[DFT-r2SCAN] Ta₂Nb₃Mo₄ (P3̄m1): states at the Fermi level = 0.63 per eV per atom
[DFT-r2SCAN] In₁₂Ga₆Ge (R3̄): electrons per atom (filled shells, Ga 4p) = 1.9, band centre from the Fermi level (filled shells, Ga 4p) = -3.74 eV, electrons per atom (filled shells, Ge 4s) = 1.5, band centre from the Fermi level (filled shells, Ge 4s) = -7.66 eV, electrons per atom (filled shells, Ge 4p) = 2.4, band centre from the Fermi level (filled shells, Ge 4p) = -4.31 eV